Calculated properties

Formula & Symmetry & Functional & Result \\
\hline
SrZnBiH (strontium zinc bismuth hydride) & P4/nmm & r2SCAN+rVV10 & volume of the unit cell (Z = 2) 175.6 Å³; volume per atom 21.95 Å³ \\
Nb$_2$Re$_2$S$_5$Te$_3$ & P3m1 & BEEF-vdW & conventional cell volume 260.6 Å³; number of atoms in the cell 12; volume per atom 21.72 Å³ \\